DFT results

Q: What does PET-OMat-S (machine-learned potential) give for AuLa₃ (#123)?
A: The cell volume is 127.1 Å³ and the number of formula units Z is 1.

Q: What does DFT-r2SCAN give for LiMn2O4 (I41/amd)?
A: The unit cell volume (28 atoms) is 275.8 Å³ and the volume per atom is 9.850 Å³.

Q: What does DFT-r2SCAN give for Zn₅Pr₆ (#71)?
A: The cell volume V (Z = 2) is 595.8 Å³.

Task: estimate the DFT (LDA) result for YScO3 (P63/mmc).
Answer: cell volume 128.5 Å³ and number of atoms in the cell 10

Task: estimate the DFT-r2SCAN result for Mg2B (P-3m1).
Answer: unit cell volume (Z = 2) 95.22 Å³

Task: estimate the vdW-DF-C09 result for RuMoW₂ (#225).
Answer: unit cell volume (16 atoms) 243.6 Å³

Q: What does PET-OMAD-S (machine-learned potential) give for In₃B₂As₅ (#44)?
A: The conventional cell volume is 428.2 Å³, the number of formula units Z is 2 and the volume per atom is 21.41 Å³.

Task: estimate the r²SCAN0+SOC result for Ga2AlBN4 (R3m).
Answer: unit cell volume (hexagonal axes, Z = 3) 231.0 Å³ and volume per atom 9.626 Å³

Task: estimate the DFT-r2SCAN result for RhGdLaTe₃ (#63).
Answer: conventional cell volume (24 atoms) 680.4 Å³

Q: What does r²SCAN+rVV10 give for Ni₂Te₄Br (#12)?
A: The cell volume (14 atoms) is 344.8 Å³.

Task: estimate the PET-MAD-S 1.6+D3(BJ) (machine-learned potential) result for Ti₂PbSnO₆ (#107).
Answer: unit-cell volume (Z = 2) 258.2 Å³

Q: What does HSEsol give for CdSi2S5 (C2)?
A: The cell volume (Z = 2) is 348.8 Å³.

Q: What does DFT (LDA) give for Co2AlSi2 (P-3m1)?
A: The volume of the conventional unit cell is 59.09 Å³ and the number of atoms in the cell is 5.

Q: What does DFT-PBE give for rutile-type rhodium dioxide?
A: The cell volume V (Z = 2) is 64.49 Å³.

Q: What does DFT-r2SCAN give for FeRu2Co3Ga6 (C2/m)?
A: The unit cell volume is 294.5 Å³, the number of atoms in the cell is 24 and the volume per atom is 12.27 Å³.

Task: estimate the rVV10 result for cobalt phosphorus trisulfide (#5) (remark: not the ground state).
Answer: conventional cell volume 359.6 Å³, number of atoms in the cell 20 and volume per atom 17.98 Å³

Q: What does DFT-PBEsol give for MgZn3O4 (Amm2)?
A: The cell volume (16 atoms) is 198.3 Å³.

Task: estimate the DFT (LDA) result for TiTaC₂ (#123).
Answer: volume of the unit cell 41.02 Å³ and number of atoms in the cell 4

Task: estimate the DFT-r2SCAN result for Co₅Se₈ (#216).
Answer: unit cell volume (Z = 4) 944.0 Å³ and volume per atom 18.15 Å³

Task: estimate the r²SCAN+D3(BJ) result for C₂₀H₁₆ (#2) (remark: doubtful: the cell isn't fully relaxed).
Answer: volume of the unit cell 642.1 Å³ and number of formula units Z 2

Task: estimate the DFT-PBE result for Ti (Fm-3m).
Answer: unit-cell volume 69.61 Å³, number of atoms in the cell 4 and volume per atom 17.40 Å³

Task: estimate the DFT-HSE06 result for ZnSrS₂O₈ (#164).
Answer: unit-cell volume 161.1 Å³ and number of atoms in the cell 12

Q: What does DFT-PBEsol give for AlPt₄CoRu₂ (#123) (remark: not the ground state)?
A: The volume of the conventional unit cell (Z = 1) is 111.2 Å³ and the volume per atom is 13.89 Å³.

Task: estimate the DFT (LDA) result for Ti₂WZr (#225).
Answer: volume of the conventional unit cell (Z = 4) 263.9 Å³ and volume per atom 16.49 Å³